Computed values

| crystal | space group | functional | bulk modulus K [GPa] | lab value |
|---|---|---|---|---|
| α-BaV2(P2O7)2 | - | r²SCAN+U | 60 | - |
| alpha-diiron trioxide | R-3c | PET-OMat, Reuss's bound at 300 K, on a structure that the potential relaxed and DFT didn't | 179 | bulk modulus 202.7 GPa (hematite, polycrystal, 298 K, isothermal, ultrasonic interferometry) |
| Ba2BiO4 | P1 | r2SCAN meta-GGA | 90 | - |
| Co4RuWSi4 | Cmmm | HSE06 hybrid DFT | 241 | - |
| La9In2Sn | P4/mmm | r2SCAN meta-GGA | 38 | - |
| MoW6Al | R-3m | PET-OMat-S (machine-learned potential) | 262 | - |
| SrMgPd2Zn | I-4m2 | r2SCAN meta-GGA | 69 | - |
| Pt7I8Br6 | Cmce | r2SCAN meta-GGA | 7 | - |
| W3Ir2Ni | P4/mmm | DFT (PBEsol) | 333 | - |
| Rh4Cu3 | I4/mmm | r2SCAN meta-GGA | 214 | - |
| AuSnInSe3 | Cmcm | DFT (PBEsol) | 41 | - |
| SrO2·8H2O | P2/c | r2SCAN meta-GGA | 39 | - |